Calculated properties

With DFT-r2SCAN, we obtain for GaN(10-10) contacted by AuCu₃ an interface energy of 1.79 J m-2.
With DFT-r2SCAN, we obtain for Si(111) contacted by Ca₃Au an interface energy of -0.28 J m-2.
With DFT-r2SCAN, we obtain for Ge(001) contacted by Ti₃SiC₂ an interface energy of -0.41 J m-2.
With DFT-r2SCAN, we obtain for Cd₂SeTe(110) contacted by Os an interface energy of 2.48 J m-2.